[r2SCAN] wurtzite MnS: total magnetic moment = 0.00 μB/formula unit
[r2SCAN] Al1 N1 (Pm-3n, #223): net moment = 0.00 μB/formula unit
[r2SCAN] P2 Rb1 Sb1 Se6 (P21, #4): magnetic moment = 0.00 μB per formula unit
[r2SCAN+U+rVV10] Cl6 K1 Mo1 V1 (P1, #1): total magnetic moment per formula unit = 0.00 μB
[PBEsol] O3 Ti2 (R3m, #160) (remark: another spin order may be lower): net magnetic moment = 0.70 μB per formula unit
[PBE0] C40 TaSi2: magnetic moment = 0.00 μB per formula unit
[r2SCAN+rVV10] CsAcSe2 (R-3m): M_tot per f.u. = 0.00 Bohr magnetons
[r2SCAN] NpPuB8 (Cmmm): magnetic moment = 0.00 μB/formula unit
[r2SCAN+U] aeschynite-type DyCrWO6 (remark: 4f moments left out): magnetic moment = 0.00 μB per formula unit
[r2SCAN] B2 PdCu (Pm-3m): total magnetic moment = 0.00 μB per formula unit
[r2SCAN] Fe1 Rh1 Si2 Zr1 (I-4m2, #119): net magnetic moment = 0.00 μB per formula unit
[r2SCAN] YOF (P21/m): total spin moment per formula unit = 0.00 μB
[HSE06+D3] Ga1 In3 N4 (I-42m, #121): net moment per formula unit = 0.00 μB
[r2SCAN] C2 Nb2 Zr1 (Fddd, #70): magnetic moment = 0.00 μB/formula unit
[r2SCAN] NaAg2F6 (P1): net magnetic moment = 0.44 μB per formula unit
[r2SCAN] Sc5 Zr2 (C2/c, #15): net magnetic moment = 0.00 μB/formula unit
[r2SCAN+rVV10] Bi2Th3O7Se2 (R-3m): magnetic moment per formula unit = 0.00 μB
[r2SCAN] Cr4 Fe1 V5 (P4/mmm, #123): M_tot per f.u. = 2.52 Bohr magnetons
[PBEsol+SOC] Fe2 Ni7 Pt3 (C2/m, #12) (remark: another spin order may be lower): magnetic moment per formula unit = 11.24 μB
[r2SCAN] Hg1 Mn1 Te1 (P4/nmm, #129): net magnetic moment = 0.00 μB per formula unit
[PBEsol] Fe1 Ni2 Pt1 (Cmmm, #65) (remark: another spin order may be lower): total magnetic moment = 4.41 μB per formula unit
[r2SCAN+rVV10] Bi2 Sr6 Zn1 (P-62m, #189): magnetic moment per formula unit = 0.53 μB
[r2SCAN+rVV10] Ag2 Cu1 P1 (Cmmm, #65): total spin moment per formula unit = 0.00 μB
[r2SCAN+U+rVV10] I4 In1 K1 Mn1 (P21/m, #11): net moment = 0.00 μB/formula unit
[r2SCAN] F1 Li3 O3 Ti1 (Pmn21, #31): total spin moment per formula unit = 0.00 μB
[LDA] Al1 Cu1 Ru1 (Imma, #74): total magnetic moment = 0.00 μB per formula unit
[r2SCAN] S8 Ta12 Tl1 (C2, #5): total magnetic moment = 0.00 μB per formula unit
[r2SCAN] Ni2 Si2 U1 (I4/mmm, #139): magnetic moment per formula unit = 0.00 μB
[PBEsol] Li4SnS4 (C2/c): net magnetic moment = 0.00 μB/formula unit
[r2SCAN] Ba7 O32 V1 W8 (P1, #1) (remark: the magnetic order is undecided): magnetic moment = 3.00 μB per formula unit
[r2SCAN+rVV10] Sc2AlSbS6 (R-3): net moment = 0.00 μB/formula unit
[r2SCAN+U] tetragonal perovskite PbVO3: net magnetic moment = 0.00 μB per formula unit